LiO in P-6m2 by RPA@r2SCAN (remark: doubtful: it includes the strain energy of another functional's geometry) -> ΔE (vs. C2/m phase) 4.60 meV per atom